Compound  Space group  System  Theory  Remark  Result
In₂Se₅  I4/m, no. 87  at 300 K  r2SCAN+rVV10  -  force from third-order IFCs as % of that from second-order IFCs at classical thermal displacements 18; % of heat-carrying phonon scattering from 4ph processes 13; percent of lattice heat conduction due to interband phonon tunneling 4
amorphous Ge26Te40Se34  -  -  r2SCAN+rVV10  a learned potential made the glass  optical dielectric constant 9.86; static dielectric constant ε0 15.6
Dy₂NiMnO₆  P2₁/c, no. 14  -  r2SCAN+U  -  root-mean-square displacement of manganese atoms along a at 298 K 0.053 Å; root mean square displacement (RMSD) of Mn along the crystallographic b axis at 298 K 0.053 Å; rms thermal displacement of Mn atoms parallel to c at 298 K 0.053 Å; root-mean-square displacement of oxygen atoms along a at 298 K 0.072 Å; root mean square displacement (RMSD) of O along the crystallographic b axis at 298 K 0.071 Å; rms thermal displacement of O atoms parallel to c at 298 K 0.073 Å
LuCuOS  Cmme, no. 67  -  PBEsol  -  electron effective mass m* 0.55 mₑ
Nb₄InC₂S  P-6m2, no. 187  -  r²SCAN  -  shear modulus 104 GPa; tensile modulus 262 GPa; Poisson's ratio (μ) 0.26; crystallographic density Dx 7.60 g cm⁻³; bulk modulus 180 GPa; elastic anisotropy index Aᵁ 0.20
NaAlSe₂  P-3m1, no. 164  -  PET-OMat-S (machine-learned potential)  without LO-TO splitting  top zone-centre optical mode 374 cm⁻¹
C12H8INO2  Fdd2  -  r2SCAN+rVV10  -  effective hole mass along the crystallographic c axis 0.61 mₑ; mh* along a 1.6 mₑ
MnNp3N6  Cmc21  -  r²SCAN  -  mean atomic volume 14 Å3/atom
Cu2CdGeTe2Se2  Fmm2  -  HSE06  -  theoretical bandgap energy 0.6 eV
Mg3Mn4O7  Immm  -  r2SCAN+U  -  effective hole mass parallel to b 2.5 mₑ; mh* along a 4.2 mₑ; effective hole mass along the crystallographic c axis 42 mₑ
Cs₂KPtO₂  Pnnm, no. 58  -  r2SCAN+rVV10  -  magnetic moment 0.2 Bohr magnetons per atom
LaIrIn₄Ga  P4/mmm, no. 123  -  r²SCAN  -  mean atomic volume 23 Å3/atom